Formula	Symmetry	Theory	Remark	net moment m per formula unit [μB]
CdNpO₂(TeO₃)₂	C2/m, no. 12	r²SCAN+rVV10	-	0.00
TlHg₂AuO₄	I4/m, no. 87	rev-vdW-DF2	-	0.00
AmBO₃	Pnma, no. 62	r²SCAN+rVV10	-	0.00
CdSnSb2	Pmma	r²SCAN+rVV10	-	0.00
Lu₆YOs₃	P6₃mc, no. 186	r²SCAN	-	0.00
Fe₂TcGa	Fm3̄m, no. 225	r²SCAN	-	0.00
GdIrSnH₂	P6₃/mmc, no. 194	r²SCAN	the magnetic order is undecided	7.34
BaAlBO4	F-43m	HSE	-	0.00